Computed values

Within DFT-r2SCAN, stannite copper cadmium germanium selenide in I-42m is found to have a unit-cell volume of 369.9 Å³ and a number of formula units Z of 2.
Within PET-OMat-S (machine-learned potential), AuGeSb in P3m1 (remark: doubtful: it relaxed to a cell whose proportions differ from the given one's by over 8%) is found to have a unit-cell volume of 68.06 Å³ and a number of atoms in the cell of 3.
Cs<sub>2</sub>PtI<sub>2</sub>Cl<sub>4</sub> in I4/mmm was studied in DFT-PBE, where its unit-cell volume equals 664.0 Å³ and its number of atoms in the cell equals 18.
Within DFT-PBEsol, MnPt<sub>7</sub> in Cmmm is found to have a unit-cell volume of 236.3 Å³ and a number of atoms in the cell of 16.
WNbS<sub>4</sub> in P-3m1 was studied in PBE+D3(BJ), where its unit-cell volume (Z = 2) equals 216.4 Å³ and its volume per atom equals 18.03 Å³.
Within DFT-HSE06, TaMo<sub>2</sub>Cu<sub>6</sub>Al<sub>3</sub> in Cmmm is found to have a unit-cell volume of 322.1 Å³ and a number of formula units Z of 2.
Ba2Au in P-3m1 was studied in DFT-r2SCAN, where its unit-cell volume (3 atoms) equals 151.6 Å³.
Within PET-MAD-S 1.6 (machine-learned potential), SrSi6N8 in Imm2 is found to have a unit-cell volume (Z = 2) of 351.9 Å³ and a volume per atom of 11.73 Å³.
thorium oxide (ThO<sub>2</sub>) in Fm-3m was studied in PBEsol, at 300 K with vibrations, on the crystal relaxed again in that, where its unit-cell volume (12 atoms) equals 173.4 Å³.
BeZnGe2N4 in Aem2 was studied in DFT-r2SCAN, where its unit-cell volume equals 330.8 Å³ and its number of formula units Z equals 4.
GeSi<sub>2</sub>O<sub>6</sub> in C2 was studied in DFT (LDA), where its unit-cell volume (18 atoms) equals 225.1 Å³ and its volume per atom equals 12.51 Å³.
SrAuSi in I-4m2 was studied in rev-vdW-DF2, where its unit-cell volume equals 290.8 Å³, its number of atoms in the cell equals 12 and its volume per atom equals 24.23 Å³.
Within PBE+D3(BJ), Sb<sub>2</sub>Sr<sub>2</sub>CaFe<sub>2</sub>O<sub>8</sub> in I4/mmm is found to have a unit-cell volume of 414.3 Å³, a number of atoms in the cell of 30 and a volume per atom of 13.81 Å³.
Pt<sub>5</sub>InP in P4/mmm was studied in DFT-r2SCAN, where its unit-cell volume (7 atoms) equals 110.3 Å³.
Within DFT-r2SCAN, Ca<sub>2</sub>Au in Cmce is found to have a unit-cell volume (12 atoms) of 408.3 Å³.
Within DFT-HSE06, Sc5P4S in I4/mmm is found to have a unit-cell volume of 368.3 Å³ and a number of formula units Z of 2.
Hf<sub>2</sub>CN in P4/mmm was studied in DFT-r2SCAN, where its unit-cell volume equals 48.14 Å³, its number of atoms in the cell equals 4 and its volume per atom equals 12.03 Å³.
cubic lanthanum aluminum oxide was studied in optB86b-vdW, where its unit-cell volume (Z = 1) equals 54.45 Å³.
Zr<sub>2</sub>Co in I4/mcm was studied in r2SCANh, where its unit-cell volume equals 229.6 Å³, its number of atoms in the cell equals 12 and its volume per atom equals 19.13 Å³.
RuCuBC in Amm2 was studied in DFT (LDA), where its unit-cell volume equals 70.60 Å³ and its number of atoms in the cell equals 8.
Within RPBE, HfTiN<sub>2</sub> in P4/mmm is found to have a unit-cell volume of 44.06 Å³, a number of formula units Z of 1 and a volume per atom of 11.02 Å³.
Sc2Ti2Ge2N in I4/mmm was studied in DFT-r2SCAN, where its unit-cell volume equals 230.0 Å³ and its number of formula units Z equals 2.
Within r2SCAN+D3(BJ), zinc-blende boron monophosphide in F-43m is found to have a unit-cell volume (Z = 4) of 92.30 Å³.
cobalt(II) orthosilicate (Co<sub>2</sub>SiO<sub>4</sub>) in Pnma was studied in r2SCAN+U, where its unit-cell volume (28 atoms) equals 296.8 Å³.
Within PBEsol+D3(BJ), lithium orthoantimonate (Li<sub>3</sub>SbO<sub>4</sub>) in P-43m is found to have a unit-cell volume (Z = 1) of 152.3 Å³.
La<sub>12</sub>RuIr<sub>6</sub> in R-3 was studied in DFT-r2SCAN, where its unit-cell volume (hexagonal axes) equals 1732 Å³ and its number of formula units Z equals 3.
Within DFT-PBE, PrRh2Si2 in I4/mmm is found to have a unit-cell volume of 173.6 Å³, a number of atoms in the cell of 10 and a volume per atom of 17.36 Å³.
Fe2Co5 in C2/m was studied in PET-OMat-S (machine-learned potential), where its unit-cell volume equals 155.7 Å³, its number of atoms in the cell equals 14 and its volume per atom equals 11.12 Å³.
Within MACE-MPA-0 (machine-learned potential), HfTi<sub>3</sub>Bi<sub>2</sub>P<sub>2</sub> in P3m1 is found to have a unit-cell volume of 155.2 Å³ and a number of formula units Z of 1.
HfZr3S2Se6 in Pm was studied in PET-MAD-S 1.6+D3(BJ) (machine-learned potential), where its unit-cell volume (12 atoms) equals 297.2 Å³.
Within r2SCAN+D4, lithium niobite (LiNbO<sub>2</sub>) is found to have a unit-cell volume of 75.60 Å³ and a number of atoms in the cell of 8.
RhGe in Pnma was studied in MACE-MPA-0 (machine-learned potential), where its unit-cell volume (8 atoms) equals 123.7 Å³.